Simulation summary

MnFeSi [P-3m1, No. 164]; r2SCAN+DMFT at 600 K with a fixed double counting; relative change in resistivity for a tenfold reduction in the assumed scattering rate: 7 %; thermoelectric power factor S²σ of the paramagnetic phase at 600 K from DMFT: 0.2 μW/(cm K²); DMFT electronic thermal conductivity κe at 600 K: 8.79 W m-1 K-1
LiFe3AlSi3N8 [P-4, No. 81], double counting: fixed, bands: r2scan, kelvin: 600; r2SCAN+DMFT at 600 K with a fixed double counting; relative change in resistivity for a tenfold reduction in the assumed scattering rate: 22 %; thermoelectric power factor S²σ of the paramagnetic phase at 600 K from DMFT: 0.0 μW/(cm K²); κe(600 K) from paramagnetic DMFT: 1.1 W m-1 K-1
Fe15GaGe4 [P4/mmm, No. 123]; r2SCAN+DMFT at 600 K with a fixed double counting; relative change in resistivity for a tenfold reduction in the assumed scattering rate: 6 %; thermoelectric power factor S²σ of the paramagnetic phase at 600 K from DMFT: 0.2 μW/(cm K²); κe(600 K) from paramagnetic DMFT: 12.1 W m-1 K-1